Simulation summary

Crystal	Space group	Theory	Unit cell volume (hexagonal axes) [Å³]	Number of formula units Z	Volume per atom [Å³]
RuNiSn4	R-3m, #166	DFT-PBEsol	366.1	3	20.34